TbVO4 in I41/amd, no. 141
functional: r²SCAN
remark: 4f moments left out
total moment μ_tot: 0.00 μB per formula unit

Ni3Sn2 in Pnma, no. 62
functional: r²SCAN
total moment μ_tot: 0.00 μB per formula unit

CeRu2SiC in Cmcm, no. 63
functional: r²SCAN
total moment μ_tot: 0.00 μB per formula unit

Ti2MnFe in Fm-3m, no. 225
functional: r²SCAN
remark: doubtful
total moment μ_tot: 0.70 μB per formula unit